Simulation summary

- BeAl₂SiN₄ [No. 121]: HSE06 calculated least direct gap 4.69 eV
- MnCoFe₂Al₈ [No. 123], 1/1 superlattice: HSE06 calculated band gap 0.00 eV
- MnPd₂PtNi₄ [No. 123]: LDA (remark: without LO-TO splitting) highest zone-center phonon 276 cm-1
- Na2LiMnF6 [P21/c]: r²SCAN+U magnetic moment 0.40 μB/atom
- Y₃Cu₂Al₇ (0001) surface [No. 166]: r2SCAN (remark: on (0001), next to Al and Y) barrier to splitting gaseous H2 in r2SCAN 0.232 eV, barrier to splitting adsorbed H2 in r2SCAN 0.43 eV, transition-state energy for splitting H2 in r2SCAN 0.23 eV, energy of H2's fragments side by side in r2SCAN -0.03 eV
- BaPt₂GaGe [No. 129]: r2SCAN interband ε2 (3 eV) 7.9, interband ε2 (5 eV) 6.9
- ZnN₂F₂ [No. 164]: r²SCAN+rVV10 bulk modulus 29 GPa
- C₃₂H₂₀Cl₄Cu₂N₂O₈ [No. 12]: HSE06 sizes of the largest moments within atomic spheres (Cu) 0.76 μB
- RhUS₃ [No. 62]: r2SCAN formation energy -1.31 eV/atom
- amorphous Sb₁₈Se₅₃S₂₉ (at.%): r²SCAN+rVV10 (remark: a learned potential made the glass) density 4.14 g/cm³
- WFe2 [I4/mmm], (105) surface: r2SCAN surface energy 3.15 J/m2
- Cu₂HgSnTe₄ [No. 121], substitutional Al on the Sn site, under the most favorable growth conditions for the defect: r²SCAN+rVV10 with HSE06 band edges formation energy with Fermi level at valence band top (charge 0) 0.31 eV, formation energy with Fermi level at valence band top (charge -1) 0.33 eV
- bct Fe₃B: r2SCAN site moments (B) -0.22 μB
- Ba₃CaP₂N₆ [No. 164]: r2SCAN (remark: has imaginary modes) most imaginary phonon frequency -64 cm-1, highest phonon frequency 1154 cm-1, highest longitudinal phonon frequency at gamma 1147 cm-1
- film of P6₃/mmc Mo₂GaC (101̄0) on F4̄3m InP (110): r²SCAN+rVV10 shortest distance across 2.45 Å, interface dipole -0.03 eV
- SrCd₂As₂ [No. 164]: HSE06+SOC undoped conductivity over relaxation time (a, 600 K) 0.00080 ×10¹⁸ per Ω m s, undoped conductivity over relaxation time (a, 900 K) 0.025 ×10¹⁸ per Ω m s, undoped conductivity over relaxation time (c, 600 K) 0.00040 ×10¹⁸ per Ω m s, undoped conductivity over relaxation time (c, 900 K) 0.011 ×10¹⁸ per Ω m s